Calculated properties

vdW-DF-cx gives CaZn2N2 in P-3m1 a volume of the unit cell of 60.65 Å³ and a number of formula units Z of 1.
DFT (r2SCAN) gives Fe2Tc4GeSb in R-3m a volume of the unit cell (hexagonal axes, 24 atoms) of 340.8 Å³.
MACE-MPA-0 (machine-learned potential) gives AuCu3-type YIn3 in Pm-3m a volume of the unit cell of 100.5 Å³ and a number of atoms in the cell of 4.
r²SCAN+rVV10 predicts that Cs2GeI2Cl4 in I4/mmm has a volume of the unit cell of 591.3 Å³ and a number of atoms in the cell of 18.
DFT (PBEsol) gives Pd4V3 in P6/mmm a volume of the unit cell (7 atoms) of 96.52 Å³.
PBE+D3(BJ) gives Sr5Ge3H in I4/mcm a volume of the unit cell of 1037 Å³ and a number of formula units Z of 4.
DFT (PBEsol) gives Nb4SiS4 in I4/mcm a volume of the unit cell (Z = 4) of 965.2 Å³.
DFT (PBE) gives PbSi4C4Sn in Imm2 a volume of the unit cell of 284.8 Å³ and a number of formula units Z of 2.